Computed values

1. AgMg2InS4 (I-42m), (110) surface, ending in AgInS2 over Mg2S2, from the bulk band edges: r2SCAN surface electron affinity (EA) 4.2 eV
2. Ca3 Si4 (Immm): r2SCAN reflectance dip wavelength 620 nm, dip reflectance 25 %
3. N1 S1 Sc2 (R-3m): PBEsol elastic stiffness coefficient c13 86.43 GPa, elastic stiffness coefficient c33 269.7 GPa, elastic stiffness coefficient c44 118.2 GPa, Drude ħω_p (rms average over x, y and z) 4.448 eV, bare in-plane plasma frequency ωp,ab 4.903 eV, c-axis Drude plasma frequency 3.361 eV
4. Cu1 Rh2 Sc4 (R-3m): r2SCAN (remark: metallic, and in good metals electrons carry most of the heat) Pugh's ductility index (B/G) 3.00, compressional wave velocity 5.18 km s⁻¹, transverse elastic wave velocity vt 2.49 km s⁻¹, average acoustic velocity 2.80 km s⁻¹, θ_Debye 314 K, κ_min 0.80 W/(m K)
5. Cs2AgHgF6 (I4/mmm): r2SCAN Néel point 13 K, magnetic transition temperature (MFA) 23 K, Weiss temperature -8.0 K, spin-wave bandwidth 17 meV
6. Na2HPO4·H2O (P-1): r2SCAN per-axis rms displacement of Na atoms from equilibrium at 298 K 0.129 Å, per-axis rms displacement of H atoms from equilibrium at 298 K 0.166 Å, per-axis rms displacement of P atoms from equilibrium at 298 K 0.095 Å, per-axis rms displacement of O atoms from equilibrium at 298 K 0.123 Å
7. Ca1 Sr4 Te5 (I4/mmm): PBEsol bulk elastic modulus 36 GPa
8. cadmium(II) sulfide (P6_3mc), S_i: HSE06 transition level ε(+2/+1) measured from the VBM 0.45 eV, transition level ε(+2/+1) measured down from the CBM 1.71 eV, transition level ε(+1/0) measured from the VBM 0.57 eV, transition level ε(+1/0) measured down from the CBM 1.60 eV
9. Al4 Ga4 Mg5 (I4/m): r2SCAN Fermi-level density of states 0.35 per eV per atom
10. Au1 Ti1 Zr2 (P4/mmm), (100)-plane biaxial strain: -0.8%: r²SCAN-L calculated energy gap 0.0 eV
11. Ca1 Ga1 Pt1 (P6_3/mmc): r2SCAN ε1 at 633 nm -10, imaginary permittivity ε″ at 633 nm 13
12. Fe3 Hf2 Si4 (Cmce): r2SCAN Drude plasma energy ħΩ_p 2.70 eV, rms electron group velocity at EF 3.11 ×10⁵ m/s, ρλ 22.7 ×10⁻¹⁶ Ω m², lowest plasma frequency ωp 1.99 eV, plasma frequency along the direction where it is highest 3.29 eV, resistivity × MFP along the best axis 16.1 ×10⁻¹⁶ Ω m²
13. Fe1 O1 Te1 (Pmma): r²SCAN+rVV10 total magnetic moment per atom 0.0 μB/atom
14. C17H15N2O3P (P-1): r²SCAN+rVV10 calculated energy gap 3.5 eV
15. K4 Np1 S5 (I4/m): r²SCAN+rVV10 EFG tensor eigenvalue Vzz for K 2.37 ×10²¹ V/m², K quadrupolar asymmetry parameter ηQ 0.02, magnitude of e²qQ/h at the K site 3.46 MHz, highest-frequency K NQR line 1.73 MHz
16. C32H26O6 (P-1): r²SCAN+rVV10 electron mass 10° off the a-axis 1.9 mₑ, electron m* at 13° relative to the a–b plane normal 3.9 mₑ, electron effective mass me* (15° off the b-axis) 5.8 mₑ